DFT results

ordered HfIn0.5Ga0.5 (P4/mmm) by r2SCAN -> energy above the convex hull 64 meV per atom, cohesive energy 4.86 eV per atom, Fermi-level density of states 0.56 per eV per atom, unenhanced Sommerfeld coefficient γ 2.64 mJ/(mol K²), crystallographic density D_x 11.42 g/cm^3, E_form (SOC) -0.367 eV per atom
Ge3SSe2 (C2/m) by r2SCAN -> energy above the convex hull 128 meV per atom, cohesive energy 3.41 eV per atom, Fermi-level density of states 0.002 per eV per atom, unenhanced Sommerfeld coefficient γ 0.030 mJ/(mol K²), crystallographic density D_x 5.28 g/cm^3
As4AuCa2Cu3 (P-4m2) by r2SCAN -> energy above the convex hull 55 meV per atom, cohesive energy 3.61 eV per atom, Fermi-level density of states 0.32 per eV per atom, unenhanced Sommerfeld coefficient γ 7.5 mJ/(mol K²), crystallographic density D_x 6.91 g/cm^3, E_form (SOC) -0.541 eV per atom
TaNi3Pd2 (Cmmm) by r2SCAN -> energy above the convex hull 95 meV per atom, cohesive energy 5.25 eV per atom, Fermi-level density of states 0.52 per eV per atom, unenhanced Sommerfeld coefficient γ 7.38 mJ/(mol K²), crystallographic density D_x 12.11 g/cm^3, E_form (SOC) -0.237 eV per atom
HfMn2Ta (Fm-3m) by PBEsol+DMFT -> γ_el 11.516 mJ/(mol K²)
Ti3NbC2P2 (P3m1) by r2SCAN -> energy above the convex hull 8 meV per atom, cohesive energy 6.40 eV per atom, Fermi-level density of states 0.40 per eV per atom, unenhanced Sommerfeld coefficient γ 7.44 mJ/(mol K²), crystallographic density D_x 5.21 g/cm^3
K3P2Sc (Ibam) by r²SCAN+rVV10 -> heat capacity at constant volume (50 K) 53.4 J/(mol K), heat capacity at constant volume (100 K) 99.6 J/(mol K), heat capacity at constant volume (200 K) 132.0 J/(mol K), heat capacity at constant volume (298 K) 141.0 J/(mol K), heat capacity at constant volume (600 K) 147.6 J/(mol K), heat capacity at constant volume (1000 K) 148.8 J/(mol K)
Cu2GaPtSc4 (R-3m) by r2SCAN -> energy above the convex hull 0.0 meV per atom, cohesive energy 4.73 eV per atom, Fermi-level density of states 0.69 per eV per atom, unenhanced Sommerfeld coefficient γ 13.04 mJ/(mol K²), crystallographic density D_x 6.75 g/cm^3, E_form (SOC) -0.673 eV per atom